DFT results

compound	symmetry	theory	result
Sc10B2Br15	P-1	r2SCAN	unit-cell volume 667.4 Å³; number of formula units Z 1
quadruple perovskite YCu3Fe4O12	No. 204	r²SCAN+U	unit cell volume 399.6 Å³; number of atoms in the cell 40; volume per atom 9.990 Å³
CuSnF6	No. 148	PBE	unit cell volume (hexagonal axes) 347.6 Å³; number of atoms in the cell 24; volume per atom 14.48 Å³
TiV2Au	No. 216	r2SCAN	cell volume 238.2 Å³; number of atoms in the cell 16
Pb2Zn4SSe5	P3m1	HSE06	unit cell volume 321.5 Å³; number of formula units Z 1
Na2Ba2Ir2O9	No. 164	r2SCAN	cell volume V 199.9 Å³; number of atoms in the cell 15
Sn3S2Te	No. 71	PET-OMAD-S (machine-learned potential)	cell volume V (Z = 2) 313.4 Å³
Rh2Ga9	No. 7	r2SCAN	cell volume (22 atoms) 358.2 Å³; volume per atom 16.28 Å³
FeMn3B2	No. 42	HSE12s	unit cell volume 200.3 Å³; number of atoms in the cell 24
Sc2MnPt9	No. 123	r2SCAN	conventional cell volume 186.0 Å³; number of atoms in the cell 12; volume per atom 15.50 Å³
TiCrN	No. 129	optB86b-vdW	volume of the conventional unit cell 61.61 Å³; number of formula units Z 2; volume per atom 10.27 Å³
delta-ZrH2	No. 225	MACE-MPA-0 (machine-learned potential)	cell volume V (12 atoms) 111.7 Å³